Calculated properties

With MACE-MPA-0 (machine-learned potential), we obtain for Ce2S3 (space group Pnma) a volume of the unit cell of 463.1 Å³ and a number of formula units Z of 4.
With DFT-r2SCAN, we obtain for L21 Fe2TiGa a volume of the unit cell (16 atoms) of 211.8 Å³.
Calculations on Sc2Bi2TeSe (space group P4mm) with HSE03 yield a volume of the unit cell of 156.0 Å³, a number of atoms in the cell of 6 and a volume per atom of 26.00 Å³.
With DFT-PBE, we obtain for TiHf2Si6 (space group C222) a volume of the unit cell of 279.8 Å³ and a number of formula units Z of 2.